Calculated properties

MACE-MPA-0 (machine-learned potential) run on hexagonal Mn3Fe2Ge3 in P63/mcm, #193 finished: unit cell volume = 213.9 Å³, number of formula units Z = 2
r2SCAN+U run on orthorhombic Ti2GeO3 in Pmc21, #26 finished: cell volume (48 atoms) = 631.2 Å³
PET-OMat-S (machine-learned potential) run on tetragonal TaVSi2P2 in P4mm, #99 finished: cell volume = 85.80 Å³, number of atoms in the cell = 6
MACE-MPA-0+D3(BJ) (machine-learned potential) run on Al4GeAs2Se in I-42m finished: volume of the unit cell (Z = 2) = 368.1 Å³
SevenNet-l3i5 (machine-learned potential) run on cubic TaNb in Pm-3m, #221 finished: volume of the conventional unit cell = 36.64 Å³, number of formula units Z = 1
PET-MAD-S 1.6+D3(BJ) (machine-learned potential) run on NaTe in R3m finished: cell volume V (hexagonal axes, 12 atoms) = 372.3 Å³
PET-OMat-S (machine-learned potential) run on cubic HfZrTa4 in F-43m, #216 finished: volume of the unit cell = 482.7 Å³, number of formula units Z = 4
r2SCAN+U run on Fe3GeO6 in Cc finished: unit cell volume = 868.0 Å³, number of atoms in the cell = 80